{"compound": "Mo2VSe2Te4", "space_group": "P3m1", "method": "r²SCAN+rVV10", "maximum site-projected spin moment [Bohr magnetons]": 1.262}
{"compound": "CrSCl", "system": "sheet, two layers, turned 180°, Cl over Cl", "method": "LDA", "maximum site-projected spin moment [Bohr magnetons]": 2.750}
{"compound": "ZrMnO4 (zirconium manganese oxide)", "space_group": "P2_1/c", "system": "with the lattice vectors of TiMnO4", "method": "optB88-vdW", "maximum site-projected spin moment [Bohr magnetons]": 2.467}
{"compound": "Rb3Mn2Br7 (rubidium manganese bromide)", "space_group": "I4/mmm", "system": "(100)-oriented surface, 7.9 Å thin film", "method": "r²SCAN", "remark": "not the ground state", "maximum site-projected spin moment [Bohr magnetons]": 4.619}